Simulation summary

Q: What does DFT (r2SCAN) give for O12Ru2Y5 in C2/m?
A: The vibrational entropy (50 K) is 15 J/(mol K), the vibrational entropy (100 K) is 74 J/(mol K), the vibrational entropy (200 K) is 220 J/(mol K), the vibrational entropy (298 K) is 353 J/(mol K), the vibrational entropy (600 K) is 640 J/(mol K) and the vibrational entropy (1000 K) is 872 J/(mol K).

Task: estimate the r2SCAN+rVV10 result for CdSb2 in I4122.
Answer: isochoric heat capacity (50 K) 39.9 J/(mol K), isochoric heat capacity (100 K) 60.9 J/(mol K), isochoric heat capacity (200 K) 70.8 J/(mol K), isochoric heat capacity (298 K) 72.9 J/(mol K), isochoric heat capacity (600 K) 74.4 J/(mol K) and isochoric heat capacity (1000 K) 74.7 J/(mol K)

Q: What does PBEsol+DMFT give for Mn3Ir in I4/mmm (-1.2% biaxial strain in the (001) plane)?
A: The electronic heat capacity coefficient γ is 31.364 mJ/(mol K²).

Task: estimate the DFT (r2SCAN) result for HfNiSi in Pnma.
Answer: volume at 300 K 14.55 Å³/atom, density at 300 K 10.09 g/cm³, static bulk modulus 183 GPa, bulk modulus at 0 K 180 GPa, bulk modulus at 300 K 177 GPa and heat capacity at constant pressure at 300 K 68.4 J/(mol K)

Task: estimate the DFT (r2SCAN) result for FeV5 in Cmmm.
Answer: energy above hull 9 meV/atom, cohesive energy 4.72 eV/atom, states at Fermi level 0.90 per eV per atom, unenhanced Sommerfeld coefficient 12.72 mJ/(mol K²) and density 6.80 g/cm³

Task: estimate the DFT (r2SCAN) result for CoCrIr2 in Amm2.
Answer: energy above hull 63 meV/atom, cohesive energy 5.74 eV/atom, states at Fermi level 0.78 per eV per atom, unenhanced Sommerfeld coefficient 7.36 mJ/(mol K²), density 15.65 g/cm³ and formation energy with spin-orbit coupling -0.128 eV/atom

Task: estimate the DFT (r2SCAN) result for Rb3BaAc2O6 in C2/m.
Answer: energy above hull 48 meV/atom, cohesive energy 4.80 eV/atom, states at Fermi level 0.71 per eV per atom, unenhanced Sommerfeld coefficient 20.0 mJ/(mol K²), density 6.05 g/cm³ and formation energy with spin-orbit coupling -2.443 eV/atom

Q: What does PBEsol+DMFT give for Ni3Te2 in Cmcm?
A: The electronic heat capacity coefficient γ is 10.995 mJ/(mol K²).

Task: estimate the r2SCAN+rVV10 result for Se6Sr5Y in C2/m.
Answer: energy above hull 24 meV/atom, cohesive energy 4.83 eV/atom, states at Fermi level 0.22 per eV per atom, unenhanced Sommerfeld coefficient 6.1 mJ/(mol K²) and density 4.80 g/cm³

Task: estimate the PET-OMAD-S (machine-learned potential) result for RuRh3 in Pm-3m.
Answer: mean linear thermal expansion coefficient at 300 K 8.327 10⁻⁶/K, mean Grüneisen parameter at 300 K 2.479, heat capacity at constant pressure at 300 K 95.52 J/(mol K) and entropy at 298.15 K 119.96 J/(mol K)

Task: estimate the DFT-PBEsol result for Co2HfSi2 in I4/mmm.
Answer: lowest optical phonon at the zone centre (negative if imaginary) 142.8 cm⁻¹, mean linear thermal expansion coefficient at 300 K 7.604 10⁻⁶/K, mean Grüneisen parameter at 300 K 1.710, heat capacity at constant pressure at 300 K 108.85 J/(mol K) and entropy at 298.15 K 122.00 J/(mol K)

Task: estimate the DFT (r2SCAN) result for Ga2In4Sr in Cmmm.
Answer: energy above hull 83 meV/atom, cohesive energy 2.68 eV/atom, states at Fermi level 0.47 per eV per atom, unenhanced Sommerfeld coefficient 7.77 mJ/(mol K²) and density 6.38 g/cm³

Task: estimate the DFT (r2SCAN) result for AgGeIrO6 in C2/c.
Answer: energy above hull 90 meV/atom, cohesive energy 4.32 eV/atom, states at Fermi level 0.11 per eV per atom, unenhanced Sommerfeld coefficient 2.25 mJ/(mol K²), density 7.52 g/cm³ and formation energy with spin-orbit coupling -0.895 eV/atom

Task: estimate the DFT (r2SCAN) result for Y3MgO in Pm-3m.
Answer: isochoric heat capacity (50 K) 31.5 J/(mol K), isochoric heat capacity (100 K) 73.0 J/(mol K), isochoric heat capacity (200 K) 106.0 J/(mol K), isochoric heat capacity (298 K) 115.5 J/(mol K), isochoric heat capacity (600 K) 122.5 J/(mol K) and isochoric heat capacity (1000 K) 124.0 J/(mol K)

Q: What does DFT (r2SCAN) give for Al5Ba5Pb in P-6m2?
A: The isochoric heat capacity (50 K) is 131 J/(mol K), the isochoric heat capacity (100 K) is 202 J/(mol K), the isochoric heat capacity (200 K) is 250 J/(mol K), the isochoric heat capacity (298 K) is 263 J/(mol K), the isochoric heat capacity (600 K) is 272 J/(mol K) and the isochoric heat capacity (1000 K) is 273 J/(mol K).

Task: estimate the DFT (r2SCAN) result for 3R β-CuSCN in R3m.
Answer: vibrational entropy (50 K) 12.8 J/(mol K), vibrational entropy (100 K) 35.6 J/(mol K), vibrational entropy (200 K) 74.4 J/(mol K), vibrational entropy (298 K) 103.6 J/(mol K), vibrational entropy (600 K) 162.0 J/(mol K) and vibrational entropy (1000 K) 208.4 J/(mol K)

Task: estimate the DFT (r2SCAN) result for AcF8Pd2 in Immm.
Answer: energy above hull 84 meV/atom, cohesive energy 4.21 eV/atom, states at Fermi level 0.17 per eV per atom, unenhanced Sommerfeld coefficient 4.5 mJ/(mol K²), density 6.08 g/cm³ and formation energy with spin-orbit coupling -2.507 eV/atom

Task: estimate the DFT (r2SCAN) result for FeSb2.
Answer: volume change on forming from the elements -16.25 %, heat of formation 23.13 kJ/mol, energy above competing phases 23.13 kJ/mol, Young's modulus 144.900 GPa, bulk modulus 78.4 GPa and shear modulus 60.8 GPa

Q: What does DFT (r2SCAN) give for AlSc3 in P63/mmc?
A: The energy above hull is 18 meV/atom, the cohesive energy is 4.20 eV/atom, the states at Fermi level is 0.88 per eV per atom, the unenhanced Sommerfeld coefficient is 8.36 mJ/(mol K²) and the density is 3.07 g/cm³.

Task: estimate the PBEsol+DMFT result for Ni3Si (trinickel silicide) in Pm-3m.
Answer: electronic heat capacity coefficient γ 7.152 mJ/(mol K²)

Q: What does DFT (r2SCAN) give for EuTl2 in P63/mmc?
A: The energy above hull is 0.0 meV/atom, the cohesive energy is 2.55 eV/atom, the states at Fermi level is 0.20 per eV per atom, the unenhanced Sommerfeld coefficient is 1.41 mJ/(mol K²), the density is 10.31 g/cm³ and the formation energy with spin-orbit coupling is -0.489 eV/atom.

Task: estimate the r2SCAN+rVV10, harmonic result for As2HgS4 in C2 (remark: relaxed again to a volume 9% smaller than its try's).
Answer: ratio of the lowest phonon gap's upper edge to its lower (1 if there is no gap) by r2SCAN 1.2, zero-point energy by r2SCAN 35.3 meV per atom and vibrational entropy at 298 K by r2SCAN 247.1 J/(mol K)

Task: estimate the DFT (r2SCAN) result for the CoSn2 crystal.
Answer: volume change on forming from the elements -17.82 %, heat of formation 7.44 kJ/mol, energy above competing phases 9.78 kJ/mol, Young's modulus 160.500 GPa, bulk modulus 116.1 GPa and shear modulus 63.2 GPa

Q: What does DFT (r2SCAN) give for C3Cr4Cu3Sc2 in C2/c?
A: The energy above hull is 65 meV/atom, the cohesive energy is 4.90 eV/atom, the states at Fermi level is 0.44 per eV per atom, the unenhanced Sommerfeld coefficient is 12.4 mJ/(mol K²) and the density is 6.07 g/cm³.

Q: What does DFT (r2SCAN) give for BLa2Pd6Sn in R-3m?
A: The energy above hull is 55 meV/atom, the cohesive energy is 4.94 eV/atom, the states at Fermi level is 0.68 per eV per atom, the unenhanced Sommerfeld coefficient is 16.1 mJ/(mol K²), the density is 8.91 g/cm³ and the formation energy with spin-orbit coupling is -0.744 eV/atom.

Q: What does PBEsol+DMFT give for GeTi in P63/mmc?
A: The electronic heat capacity coefficient γ is 1.372 mJ/(mol K²).

Q: What does DFT (r2SCAN) give for Zr8NiCu3 in P4/mmm?
A: The energy above hull is 15 meV/atom, the cohesive energy is 5.31 eV/atom, the states at Fermi level is 0.52 per eV per atom, the unenhanced Sommerfeld coefficient is 14.9 mJ/(mol K²) and the density is 7.09 g/cm³.

Q: What does DFT (r2SCAN) give for Ag2GaSbS4 in Pmn21?
A: The vibrational entropy (50 K) is 55.2 J/(mol K), the vibrational entropy (100 K) is 124.0 J/(mol K), the vibrational entropy (200 K) is 228.0 J/(mol K), the vibrational entropy (298 K) is 299.2 J/(mol K), the vibrational entropy (600 K) is 433.6 J/(mol K) and the vibrational entropy (1000 K) is 533.6 J/(mol K).

Q: What does r2SCAN+rVV10 give for BaPdSb2Zn in P4/nmm?
A: The energy above hull is 14 meV/atom, the cohesive energy is 3.56 eV/atom, the states at Fermi level is 0.27 per eV per atom, the unenhanced Sommerfeld coefficient is 3.15 mJ/(mol K²), the density is 7.38 g/cm³ and the formation energy with spin-orbit coupling is -0.774 eV/atom.

Task: estimate the PBEsol+DMFT result for Nb2W5 in R-3m.
Answer: electronic heat capacity coefficient γ 7.168 mJ/(mol K²)

Task: estimate the DFT (r2SCAN) result for ordered BaPd2Sb0.5As1.5 in P-4m2.
Answer: energy above hull 40 meV/atom, cohesive energy 3.98 eV/atom, states at Fermi level 0.54 per eV per atom, unenhanced Sommerfeld coefficient 6.30 mJ/(mol K²), density 7.91 g/cm³ and formation energy with spin-orbit coupling -0.813 eV/atom

Q: What does DFT (r2SCAN) give for YVGe in P4/nmm?
A: The energy above hull is 69 meV/atom, the cohesive energy is 4.88 eV/atom, the states at Fermi level is 0.39 per eV per atom, the unenhanced Sommerfeld coefficient is 2.79 mJ/(mol K²) and the density is 6.05 g/cm³.